1. orthorhombic Y4CuSn8 (#25): r2SCAN N_4d(EF) of Y in states/(eV·Y atom) 0.50, N_3d(EF) of Cu in states/(eV·Cu atom) 0.13, N_5s(EF) of Sn in states/(eV·Sn atom) 0.041, N_5p(EF) of Sn in states/(eV·Sn atom) 0.26
2. MgTa4Se8 (P63/mmc): r2SCAN imaginary part of the interband dielectric function at 3 eV 7.1, imaginary part of the interband dielectric function at 5 eV 11
3. Pt(111) deposited on PbF2(111): r2SCAN+rVV10 with HSE06 band edges Schottky barrier Φn 3.32 eV
4. Mg2WO5 (Cmcm): SevenNet-0 (machine-learned potential) lowest ω_opt(Γ) (< 0 if imaginary) 47.56 cm^-1
5. zinc-blende CdTe (F-43m): GW (G₀W₀@r2SCAN) computed band-gap energy 1.8 eV [experiment: band gap 1.45 eV (cubic)]
6. wurtzite-derived Zn3MoN4, S_{N} (site 2 of 3), 1 in 16: HSE06 cell parameter a 6.586 Å, lattice constant b 5.692 Å, lattice parameter c 5.365 Å, ⟨dNN⟩ (dopant site, 4-fold coordination) 2.309 Å, volume change per atom 3.127 %
7. monoclinic Co2PdSe4 (#12): r2SCAN electron occupation of the 3d subshell per cobalt atom 7.8, occupied Co 3d band centre relative to EF -1.81 eV, electron occupation of the 4d subshell per palladium atom 9.0, occupied Pd 4d band centre relative to EF -3.21 eV, electron occupation of the 4p subshell per selenium atom 4.4, occupied Se 4p band centre relative to EF -4.04 eV
8. triclinic C18H30CdN4O6S2 (#2): r2SCAN+rVV10 energy above hull (E_hull) 168 meV per atom, E_coh per atom 4.45 eV/atom, volumetric mass density 1.77 g/cm³
9. tetragonal Cu2AlBS4 (#82): AMSET without the carriers' screening of phonons (r2SCAN's bands fitted to HSE06's, with spin-orbit coupling) fraction of electron scattering due to polar phonons in the pure crystal at 600 K 95 %, thermoelectric power factor (PF) anisotropy ratio, best/worst axis, with electron doping optimised for the best axis (AMSET, T = 600 K) 1.8, AMSET power factor at 600 K and optimal electron doping along the most favourable axis 20.0 μW/(cm K²), electrical conductivity at an electron concentration of 10¹⁹ cm⁻³ and 600 K (AMSET) 76 S/cm, μn from AMSET at 600 K and 10¹⁹ electrons/cm³ 48 cm² V⁻¹ s⁻¹
10. orthorhombic Ba2LaSnS5 (#36): HSE06 computed band-gap energy 0.0 eV
11. monoclinic BaVF7 (#11): r2SCAN hole polaron coupling constant (Froehlich alpha) 15.0, mean polar LO phonon energy 35 meV
12. monoclinic PbRuF5 (#15): r2SCAN net spin moment 0.0 μB per atom
13. orthorhombic Ti2Rh5Al (#55): r2SCAN σ_abs/V for a small spherical nanoparticle in water at λ = 400–700 nm 6.7 μm²/μm³, σ_abs/V for a small spherical nanoparticle in water at λ = 700–1350 nm 3.4 μm²/μm³
14. Sc4GeSe2O (P2/m): PBEsol Debye temperature (elastic) 442.4 K
15. triclinic C24H23BrO3 (#1): r2SCAN+rVV10 modulus of rigidity (G) 4.1 GPa, Young's modulus of elasticity 11.0 GPa, Poisson ratio (ν) 0.34, volumetric mass density 1.50 g/cm³, K 11.2 GPa, elastic anisotropy index Aᵁ 2.8
16. Zr6Ni2N (C2/m): PBEsol net spin moment 0.0 μB per atom
17. Ba4Sr2Ca3 (C2/m), (100) surface, 9.4 Å film: MS1 (remark: doubtful) density of states within about 0.2 eV of the Fermi energy 1.560 states/eV per atom
18. monoclinic YbGeF7 (#4): r2SCAN computed Eg (direct) 1.16 eV, computed band gap in the presence of spin-orbit coupling 0.84 eV
19. orthorhombic CdZn3SeTeS2 (#25): HSE06 lowest ω_opt(Γ) (< 0 if imaginary) 49.93 cm^-1
20. film of BP(111)A (F-43m) on Li2O(111) (Fm-3m), fit 2: r2SCAN+rVV10 interface separation energy 1.54 J m⁻², shortest interfacial contact distance 1.61 Å, interface dipole 4.39 eV
21. monoclinic MgHf4N5 (#12), (31-2) surface: r2SCAN WF 1.9 eV
22. NiAs-type BaO (P63/mmc), at 16 GPa: HSE06 (remark: doubtful: two programs disagree under PBEsol) directional harmonic mean hole mass ⟨1/mh*⟩⁻¹ 0.947 m_e
23. cubic yttrium carbonate (Y2(CO3)3) (#199), N_{O}, site 24c at 0.0 0.37 0.27: r2SCAN with HSE06 band edges ZPL (e⁻ capture at q = 0) 4.52 eV, structural relaxation energy after a defect of charge 0 captures an electron 1.79 eV, mean phonon energy ħω for electron capture at q = 0 75 meV, lower bound to the Huang-Rhys S factor for electron capture at a centre in charge state 0 23.9, photoluminescence peak energy for radiative recombination of a conduction-band electron with the defect in charge state 0 2.73 eV
24. trigonal Y3Sb2Se (#164), (11-20) surface, 6.4 Å film: PET-OMAD-S (machine-learned potential) E_surf 1.1 J m⁻²
25. orthorhombic HoNiGe (#62): r2SCAN enthalpy of formation -0.9 eV/atom
26. LiSnF3 (R3m): r2SCAN+rVV10 enthalpy of formation -2.7 eV/atom
27. triclinic MgV2O2(PO4)2 (#1): r2SCAN+U average Bader volume of Mg 5.0 Å³, average Bader volume of V 6.9 Å³, average Bader volume of P 2.8 Å³, average Bader volume of O 14.6 Å³
28. orthorhombic Zr3TiSe8 (#65), +1.5% uniaxial strain along [010]: PET-OMat-S (machine-learned potential) E_strained − E_unstrained 2.054 meV per atom, uniaxial stress (tension positive) 1.686 GPa
29. orthorhombic MgHgSe2 (#31): r2SCAN+rVV10 F_vib(50 K) 25 meV per atom, F_vib(100 K) 17 meV per atom, F_vib(200 K) -10 meV per atom, F_vib(298 K) -49 meV per atom, F_vib(600 K) -210 meV per atom, F_vib(1000 K) -484 meV per atom
30. beta-gallium oxide, Zr_{Ga}–Li_{Ga} complex: r2SCAN binding energy of the complex for Li_{Ga}⁺ + Zr_{Ga}⁺ → (Li_{Ga}-Zr_{Ga})²⁺ (positive means attraction) -0.19 eV, binding energy of the complex for Li_{Ga}⁰ + Zr_{Ga}⁺ → (Li_{Ga}-Zr_{Ga})⁺ (positive means attraction) 0.36 eV, binding energy of the complex for Li_{Ga}⁻ + Zr_{Ga}⁺ → (Li_{Ga}-Zr_{Ga})⁰ (positive means attraction) 0.83 eV, binding energy of the complex for Li_{Ga}²⁻ + Zr_{Ga}⁺ → (Li_{Ga}-Zr_{Ga})⁻ (positive means attraction) 1.19 eV
31. monoclinic C14H12CdN6O2S2 (#14): r2SCAN+rVV10 energy above hull (E_hull) 202 meV per atom, E_coh per atom 4.96 eV/atom, volumetric mass density 1.92 g/cm³
32. tetragonal Ba2Ni4Ga3Ge (#115): r2SCAN colour parameter L* 78, CIE 1976 a* coordinate 0.00, CIELAB b* (+ yellow, − blue) 10, chroma C* 10